{"formula": "AlSc3", "sg": "P63/mmc, hexagonal", "case": "neutral point defect V_Al, under aluminum-rich conditions", "xc": "r2SCAN", "formation energy of the unrelaxed defect [eV]": 3.53, "change in total magnetic moment [μB]": 2.6}
{"formula": "LuLiCs2Sb2", "sg": "Ibam, orthorhombic", "xc": "r²SCAN+rVV10", "E_above_hull [meV/atom]": 0.0, "cohesive energy [eV/atom]": 3.10, "ρ_calc [g cm⁻³]": 5.05, "spin-orbit-corrected formation energy per atom [eV/atom]": -0.873}
{"formula": "Ag5SeO6", "sg": "C2/m", "xc": "r2SCAN", "real part of the relative permittivity at 633 nm": 4.4, "ε_2 at 633 nm": 2.9}
{"formula": "Fe2RuNi2Cu", "sg": "C2", "case": "spins parallel", "xc": "PBEsol", "density of states within about 0.4 eV of the Fermi energy [states/eV per atom]": 1.091, "spin polarization around the Fermi energy [%]": -1.85, "highest spin magnetic moment among all atomic sites [μB]": 2.350}
{"formula": "La2RuAu", "sg": "Amm2", "xc": "r2SCAN", "unscreened plasma energy of the conduction electrons [eV]": 3.53, "lowest volume plasmon energy E_p [eV]": 11.39, "solar absorptance of an opaque sample [%]": 43, "T_vis of a 10 nm film [%]": 24, "width of the photon-energy range with hyperbolic dispersion [eV]": 0.00, "interband ε_2 averaged over 800–2500 nm": 35}
{"formula": "IrRuB2", "sg": "P-6m2, hexagonal", "xc": "r2SCAN", "Ru-site field-gradient asymmetry parameter": 0.00}
{"formula": "Ca2PN3", "sg": "Cmce, orthorhombic", "xc": "r2SCAN", "incompressibility [GPa]": 130}
{"formula": "HgGeSe", "sg": "C2/m, monoclinic", "xc": "r²SCAN+rVV10", "remark": "has imaginary modes; without LO-TO splitting", "top zone-centre optical mode [cm⁻¹]": 231}
{"formula": "CuSbAs2", "sg": "I-42d, tetragonal", "xc": "r2SCAN", "a-axis lattice constant [Å]": 5.768, "cell parameter along the c axis [Å]": 11.62, "ρ_calc [g cm⁻³]": 5.756, "average nearest-neighbor distance [Å]": 2.440}
{"formula": "PaRbF6", "sg": "Cmme, orthorhombic", "case": "pressure: 7.5 GPa", "xc": "rVV10", "remark": "doubtful", "reciprocal of the direction-averaged inverse hole effective mass [m_0]": 4.387}
{"formula": "NiPtFe", "sg": "C2, monoclinic", "case": "(100) surface plane, 8.5-Å-thick slab", "xc": "HSE03", "remark": "doubtful: it includes the strain energy of another functional's geometry", "surface energy γ [J/m2]": 1.7}
{"formula": "YLa3Cs4O8", "sg": "R-3m, rhombohedral", "xc": "r2SCAN", "hole effective mass in the ab plane [m_0]": 1.7, "c-axis hole mass m_h,c [m_0]": 2.7}